Calculated properties

Within r2SCAN, Sr$_{3}$Zn$_{2}$Ge$_{2}$ (C2/m) is found to have an energy of formation of -0.50 eV per atom. Cs$_{2}$LiRhBr$_{6}$ (P$\bar{3}$m1) was studied in PBEsol, where its energy of formation equals -1.39 eV per atom. Within HSE06, La$_{2}$Rh$_{3}$NiAs$_{4}$ (P$\bar{4}$m2) is found to have an energy of formation of -1.12 eV per atom. Ag$_{4}$Hg$_{2}$SiGeSe$_{4}$Te$_{4}$ (C2) was studied in mBEEF (remark: doubtful: it includes the strain energy of another functional's geometry), where its energy of formation equals -0.22 eV per atom. RbLiU2S5 (I4/mcm) was studied in r2SCAN, where its energy of formation equals -1.76 eV per atom. Within r2SCAN, Li$_{4}$TeS (P4/mmm) is found to have an energy of formation of -1.31 eV per atom. Within r2SCAN, Ti$_{2}$Cu$_{3}$Ga$_{3}$ (Pmmm) is found to have an energy of formation of -0.28 eV per atom. Within optB88-vdW, CdHg$_{3}$ZnS$_{5}$ (R3m) is found to have an energy of formation of -0.58 eV per atom. Within r2SCAN, CaLaCu$_{2}$Si$_{2}$ (P$\bar{3}$m1) is found to have an energy of formation of -0.56 eV per atom. Within HSE06, RbAg$_{3}$Se$_{2}$ (C2/m) is found to have an energy of formation of -0.53 eV per atom. ScAu5 (P4/mmm) was studied in PBEsol, where its energy of formation equals -0.40 eV per atom. Within r2SCAN+U, Mn$_{3}$Cr(PO$_{4}$)$_{4}$ (Pm) is found to have an energy of formation of -2.35 eV per atom. Within r2SCAN, YThAu$_{2}$InSn (P$\bar{4}$m2) is found to have an energy of formation of -0.84 eV per atom. ZrTi$_{6}$N$_{7}$ (I4/mmm) was studied in HSE06, where its energy of formation equals -1.80 eV per atom. Within RPA@r2SCAN, VIrMn (P6$_{3}$/mmc) is found to have an energy of formation of -0.27 eV per atom. Within r2SCAN+rVV10, FrKTe (Pnma) is found to have an energy of formation of -1.23 eV per atom.